DFT results

| Crystal | Space group | Method | Result |
|---|---|---|---|
| fluorite-type PtAl2 | Fm-3m | r2SCAN meta-GGA | platinum 5d density of states at the Fermi energy per eV per platinum atom 0.18; aluminum 3p density of states at the Fermi energy per eV per aluminum atom 0.38 |
| Ca<sub>3</sub>Zn<sub>8</sub>In<sub>3</sub> | Immm | r2SCAN meta-GGA | calcium 3d density of states at the Fermi energy per eV per calcium atom 0.58; zinc 3d density of states at the Fermi energy per eV per zinc atom 0.007; indium 5s density of states at the Fermi energy per eV per indium atom 0.047; indium 5p density of states at the Fermi energy per eV per indium atom 0.38 |
| VBeH | Cmcm | r2SCAN meta-GGA | vanadium 3d density of states at the Fermi energy per eV per vanadium atom 0.30; hydrogen 1s density of states at the Fermi energy per eV per hydrogen atom 0.001 |
| ScCoZn<sub>3</sub> | P-1 | r2SCAN meta-GGA | scandium 3d density of states at the Fermi energy per eV per scandium atom 0.62; cobalt 3d density of states at the Fermi energy per eV per cobalt atom 0.94; zinc 3d density of states at the Fermi energy per eV per zinc atom 0.009 |
| ordered Ba<sub>0.5</sub>Sr<sub>0.5</sub>Cu<sub>2</sub>Si | P-6m2 | r2SCAN meta-GGA | barium 5d density of states at the Fermi energy per eV per barium atom 1.02; strontium 4d density of states at the Fermi energy per eV per strontium atom 0.55; copper 3d density of states at the Fermi energy per eV per copper atom 0.081; silicon 3p density of states at the Fermi energy per eV per silicon atom 0.33 |
| SrPdIn<sub>2</sub> | Cmcm | r2SCAN meta-GGA | strontium 4d density of states at the Fermi energy per eV per strontium atom 0.32; palladium 4d density of states at the Fermi energy per eV per palladium atom 0.16; indium 5s density of states at the Fermi energy per eV per indium atom 0.064; indium 5p density of states at the Fermi energy per eV per indium atom 0.43 |
| BaMgInGa<sub>2</sub> | I-4m2 | r2SCAN meta-GGA | barium 5d density of states at the Fermi energy per eV per barium atom 0.47; indium 5s density of states at the Fermi energy per eV per indium atom 0.039; indium 5p density of states at the Fermi energy per eV per indium atom 0.19; gallium 4s density of states at the Fermi energy per eV per gallium atom 0.025; gallium 4p density of states at the Fermi energy per eV per gallium atom 0.39 |
| LaIr4Ge2 | P42/mnm | r2SCAN meta-GGA | lanthanum 5d density of states at the Fermi energy per eV per lanthanum atom 0.17; lanthanum 4f density of states at the Fermi energy per eV per lanthanum atom 0.046; iridium 5d density of states at the Fermi energy per eV per iridium atom 0.53; germanium 4s density of states at the Fermi energy per eV per germanium atom 0.025; germanium 4p density of states at the Fermi energy per eV per germanium atom 0.15 |